Simulation summary

LaCu2P2 (P-3m1)
functional: r²SCAN
reflectance (450 nm): 37 %
reflectance (550 nm): 34 %
reflectance (633 nm): 32 %
reflectance (650 nm): 32 %